r2SCAN run on Ba₃Au₂Zn₃ (Cmcm, orthorhombic) finished: colour CIELAB (L*) = 82, colour CIELAB (a*) = 0.00, colour CIELAB (b*) = 9, colour CIELAB (C*) = 9
r²SCAN+rVV10 run on Sr₂Pd₂Sb (C2/c, monoclinic) finished: colour CIELAB (L*) = 72, colour CIELAB (a*) = 0.00, colour CIELAB (b*) = 1, colour CIELAB (C*) = 1
r2SCAN run on CaCoGe₂ (Cmcm, orthorhombic) finished: colour CIELAB (L*) = 70, colour CIELAB (a*) = 2, colour CIELAB (b*) = -2, colour CIELAB (C*) = 3
r2SCAN run on Ti₃Rh₂Au (P4/mmm, tetragonal) finished: colour CIELAB (L*) = 75, colour CIELAB (a*) = 3, colour CIELAB (b*) = 2, colour CIELAB (C*) = 4